Computed values

Q: What does r²SCAN give for Sc6AsO12 [#148]?
A: The net spin moment is 0.05 μ_B/atom.

Task: estimate the r²SCAN result for TaVPd [P4/nmm].
Answer: formation energy -0.25 eV atom⁻¹

Q: What does r²SCAN give for TaCuAgLiTe4 [#16]?
A: The a is 5.986 Å, the lattice parameter b is 6.318 Å, the lattice parameter c is 6.671 Å, the volumetric mass density is 5.724 g/cc and the nearest-neighbor distance averaged over all atoms is 2.645 Å.

Q: What does r2SCAN+rVV10 shifted to the HSE06 gap give for NbBa3P3O [#62]?
A: The computed blueshift of the absorption onset from the bandgap is 0.21 eV, the direct-transition absorption onset at α = 10 × 10⁴ cm⁻¹ is 2.14 eV, the α_dir(589 nm) is 7.0 per μm and the limiting efficiency of a 0.5-micrometre-thick solar cell based on the direct absorption spectrum is 22.2 %.

Q: What does r2SCAN with HSE06 band edges give for V_Si in MgBa4Si2N6 [#70]?
A: The number of unpaired electrons in the +2 charge state is 0.00, the number of unpaired electrons in the +1 charge state is 1, the number of unpaired electrons in the -1 charge state is 1, the number of unpaired electrons in the -2 charge state is 0.00, the number of unpaired electrons in the -3 charge state is 1 and the number of unpaired electrons in the -4 charge state is 0.00.

Task: estimate the r2SCAN+rVV10 result for a MgAl2O4(100) [Fd-3m]/Si(100) [Fd-3m] stack, coincidence cell 2.
Answer: minimum interfacial distance 1.74 Å

Task: estimate the r2SCAN+SOC result for HgCd2Se3 [Cc] (remark: The undoped crystal's own electrons and holes change the coefficient by 10 μV/K or more up to 10¹⁸ per cm³ at 600 K and up to 10¹⁹ at 900 K, and the second set's often at heavier doping and lower temperature too. Those values, of which some even have their sign reversed, hang on the gap, and on giving electrons and holes the same relaxation time. r2SCAN usually makes a gap too narrow. HSE06 gives these bands a gap of 0.81 eV).
Answer: undoped thermopower S at 300 K with relaxation time inversely proportional to the DOS -575 μV K⁻¹, undoped thermopower S at 600 K with relaxation time inversely proportional to the DOS -267 μV K⁻¹ and undoped thermopower S at 900 K with relaxation time inversely proportional to the DOS -171 μV K⁻¹

Task: estimate the GGA-PBEsol result for RhAl7La24O48 [#8].
Answer: volume per atom 15.3 Å³ per atom

Q: What does r²SCAN give for Ni21B6Sb2 [Fm-3m]?
A: The net spin moment is 0.05 μ_B/atom.

Task: estimate the r²SCAN result for Al_Ga in GaMo3Se3 [#176] (1 in 4).
Answer: a 8.764 Å, lattice parameter c 4.498 Å, average distance from the dopant site to its 12 nearest neighbors 3.407 Å and relative change in volume per atom -0.275 %

Q: What does r²SCAN give for Cr4GeC2As [P-6m2]?
A: The formation energy is -0.08 eV atom⁻¹.

Q: What does r²SCAN give for CoTiB [#189]?
A: The interband ε_2 at 0.5 eV is 33, the interband ε_2 at 0.75 eV is 32, the interband ε_2 at 1 eV is 30, the interband ε_2 at 1.25 eV is 25, the interband ε_2 at 1.5 eV is 27 and the interband ε_2 at 2 eV is 24.

Task: estimate the r²SCAN result for CuRh3La2P4 [#115].
Answer: absolute value of eQV_zz/h at the copper nucleus 3.80 MHz and Cu NQR frequency ν_NQR (highest line) 1.90 MHz

Q: What does r²SCAN give for the (20-21) surface of LaAuCd [P-62m]?
A: The γ_surf is 0.95 J m-2.

Q: What does r2SCAN+rVV10 give for amorphous ZnO-In2O3-SiO2-MgO (17.2 mol% SiO2, 14.9 mol% In2O3 and 14.9 mol% MgO, balance ZnO) (remark: a learned potential made the glass; this method failed its lab check; its conductivities tend to be low)?
A: The thermal conductivity (Allen-Feldman, 600 K) is 0.839 W/(m·K).

Q: What does r²SCAN give for V6Mo [C2/m]?
A: The number of 3d electrons per vanadium atom in filled states is 4.0, the normalized first moment of the occupied V 3d projected density of states about E_F is -1.45 eV, the number of 4d electrons per molybdenum atom in filled states is 5.5 and the normalized first moment of the occupied Mo 4d projected density of states about E_F is -2.23 eV.